First-principles data

Formula	Symmetry	Theory	Result
TaVO5	Pmn21	DFT-PBEsol	unit-cell volume 180.6 Å³; number of atoms in the cell 14
C2N2NbTi3	R-3m	PET-OMAD-S (machine-learned potential)	unit-cell volume (hexagonal axes, 24 atoms) 237.1 Å³; volume per atom 9.881 Å³
O5Pb2STi2	Amm2	SevenNet-0 (machine-learned potential)	unit-cell volume (Z = 2) 317.6 Å³
Br3K	P-1	DFT-PBEsol	unit-cell volume 300.3 Å³; number of atoms in the cell 8; volume per atom 37.54 Å³
Na20P3Sr6	P-3	DFT-r2SCAN	unit-cell volume (Z = 2) 2303 Å³
Co2MnPt	Fm-3m	DFT-r2SCAN	unit-cell volume (Z = 4) 207.7 Å³
MoPd3	R-3m	AM05	unit-cell volume (hexagonal axes) 175.8 Å³; number of atoms in the cell 12
AgIrLa2	R-3m	r²SCAN+SOC	unit-cell volume (hexagonal axes, Z = 3) 347.8 Å³
Li4N4TiZr	Cm	DFT-HSE06	unit-cell volume 187.2 Å³; number of formula units Z 2; volume per atom 9.360 Å³
CFNaO3Sr	P-6m2	MS2	unit-cell volume (Z = 1) 107.5 Å³
PtRh3	Pmm2	DFT (LDA)	unit-cell volume 54.79 Å³; number of formula units Z 1; volume per atom 13.70 Å³
AgO3Se	P2_1/m	DFT-PBEsol	unit-cell volume 242.6 Å³; number of formula units Z 4; volume per atom 12.13 Å³
CHf4NSi2	P-3m1	DFT-r2SCAN	unit-cell volume (Z = 1) 120.8 Å³; volume per atom 15.10 Å³
MgNi10Y	Pmmm	DFT-r2SCAN	unit-cell volume (Z = 1) 154.2 Å³
CO2-III	-	optB88-vdW	unit-cell volume 164.2 Å³; number of atoms in the cell 12
Cl4Si	I-42m	r²SCAN+D3(BJ)	unit-cell volume 283.7 Å³; number of formula units Z 2
DyAl3	R-3m	DFT-r2SCAN	unit-cell volume (hexagonal axes) 690.1 Å³; number of atoms in the cell 36
CuZn16Zr2	R3m	DFT-r2SCAN	unit-cell volume (hexagonal axes, 57 atoms) 828.8 Å³
Y5Zn	P4/mmm	DFT-PBEsol	unit-cell volume (6 atoms) 167.0 Å³
Sr2Si	Pnma	PET-OMAD-S (machine-learned potential)	unit-cell volume (Z = 4) 383.1 Å³
Pt5SbSc	P4/mmm	DFT-PBEsol	unit-cell volume (Z = 1) 119.0 Å³
Al3AuCu2Zr3	P-62m	DFT-r2SCAN	unit-cell volume 155.0 Å³; number of formula units Z 1; volume per atom 17.22 Å³
NbSe2Te2Ti	Pm	optB88-vdW	unit-cell volume 156.2 Å³; number of atoms in the cell 6
As4Te3SeCl4	P1	rVV10	unit-cell volume 329.0 Å³; number of formula units Z 1